r2SCAN+rVV10 run on non-crystalline Te₀.₅₄Si₀.₄₆ (remark: a learned potential made the glass; this method failed its lab check; its conductivities tend to be low) finished: thermal conductivity at 300 K from Allen-Feldman theory = 0.139 W/(m K), thermal diffusivity (300 K) = 0.121 mm²/s
r2SCAN+rVV10 run on non-crystalline Zr₀.₃₆Hf₀.₂₆Al₀.₂₃Y₀.₁₅O₁.₈₁ (remark: a learned potential made the glass; this method failed its lab check; its conductivities tend to be low) finished: thermal conductivity at 300 K from Allen-Feldman theory = 0.895 W/(m K), thermal diffusivity (300 K) = 0.366 mm²/s